DFT results

We ran r²SCAN+rVV10 on tetragonal Ag2GeTe4Zn [I-42m] and found that its lightness in the CIE L*a*b* color space is 61, its a* value is 1, its b* value is -5 and its C*ab is 6.
We ran r²SCAN+rVV10 on K2HgO2(001) with a CuAlSe2(101) overlayer and found that its work of separation per unit area is 0.167 J m-2, its smallest cross-interface atomic separation is 3.29 Å and its interface dipole barrier is 0.483 eV.
When P4/mmm TiAl(001) on Cmcm CaTi2O4(001) is calculated with r²SCAN+rVV10, the work of separation per unit area is 3.01 J m-2, the smallest cross-interface atomic separation is 1.90 Å and the contact potential difference V_CPD is 1.77 eV.
We ran r²SCAN+rVV10 on monoclinic C6H16BrN [P21] and found that its C44 is 3.6 GPa, its C55 is 4.6 GPa, its C66 is 4.4 GPa, its C15 is 0.9 GPa, its C25 is -0.1 GPa and its C35 is -0.2 GPa.
When LaPt2SnSb [P4/nmm] is calculated with r²SCAN, the main component Vzz of the EFG tensor at La is 2.59 ×10²¹ V/m², the η of the EFG at La is 0.00, the magnitude of the La quadrupole coupling constant is 12.9 MHz, the frequency of the uppermost La NQR line is 2.77 MHz, the main component Vzz of the EFG tensor at Sn is -10.4 ×10²¹ V/m² and the η of the EFG at Sn is 0.00.
We ran PBEsol on hexagonal C2SbTeTi4 [P-6m2] and found that its lowest zone-center optical phonon frequency (negative if imaginary) is 85.99 cm^-1, its phonon-limited basal-plane resistivity at 300 K is 21.46 μΩ cm, its phonon resistivity ρph parallel to c at T = 300 K is 39.66 μΩ cm, its λep is 0.335 and its electron MFP at 300 K is 6.444 nm.
When monoclinic Cl8HgK2Re [P2/m] is calculated with r²SCAN+rVV10, the magnitude of the Re quadrupole coupling constant is 307 MHz and the frequency of the uppermost Re NQR line is 91.4 MHz.
When orthorhombic O8SnTi3 [Cmmm] is calculated with r²SCAN (remark: without LO-TO splitting), the highest-frequency Γ mode without LO–TO splitting is 797 cm^-1.